Computed values

[r2SCAN] SnAlBa [Pnma]: average QTAIM atomic volume of Ba = 30.2 Å³, average QTAIM atomic volume of Al = 22.8 Å³, average QTAIM atomic volume of Sn = 43.1 Å³
[r2SCAN] Cr4MgAgSe8 [F-43m]: plasma energy = 1.61 eV, vF,rms = 2.36 ×10⁵ m/s, ρ·λ = 46.4 ×10⁻¹⁶ Ω m², current spin polarization = 51 %
[PET-MAD-S 1.6 (machine-learned potential)] Hg5SSeTe3 [R3m]: frequency of the lowest Γ-point optical mode (negative values denote imaginary frequencies) = 12.52 cm⁻¹
[r2SCAN] Ga5Co2 [P63/mmc]: real part of the dielectric constant at a wavelength of 633 nm = 8.4, dielectric loss factor ε″ at 633 nm wavelength = 22
[r2SCAN] Y2InSn3 [Cmmm]: unscreened free-electron (Drude) plasma energy = 5.20 eV, minimum unscreened ħω_p over polarizations = 4.88 eV, first (lowest) plasmon energy = 13.54 eV, negative of the ratio of the real to the imaginary part of the permittivity at 633 nm = 0.27, solar energy absorption of an opaque layer = 35 %, visible transmittance T_vis at a film thickness of 10 nm = 23 %
[r2SCAN+rVV10] LaSe2I2 [P-1]: exfoliation energy per unit area = 11.2 meV/Å^2, energy per atom required to isolate a layer from the bulk = 67 meV per atom, IE (monolayer) = 6.48 eV
[diffusion Monte Carlo on cohesion (with LDA's fixed nodes)] Mg3NF3 [Pm-3m]: DMC cohesive energy = 4.55 eV per atom
[r2SCAN] ZnMnTa [R-3m]: partial DOS of Ta 5d states at EF per eV and Ta atom = 0.76, partial DOS of Mn 3d states at EF per eV and Mn atom = 0.65, partial DOS of Zn 3d states at EF per eV and Zn atom = 0.016